r2SCAN+rVV10 gives (NO)(ClF2) (space group Cm, #8) a unit cell volume of 135.6 Å³, a number of atoms in the cell of 10 and a volume per atom of 13.56 Å³.
TPSS gives CaPb2SnTe4 (space group P4/mmm, #123) a unit cell volume (Z = 1) of 272.4 Å³ and a volume per atom of 34.05 Å³.
DFT (PBEsol) predicts that HfZr6TaN8 (space group Fm-3m, #225) has a unit cell volume (Z = 4) of 739.2 Å³.
PET-OMat-S+D3(BJ) (machine-learned potential) gives W2S3Te (space group Pmc2_1, #26) a unit cell volume of 233.8 Å³, a number of formula units Z of 2 and a volume per atom of 19.48 Å³.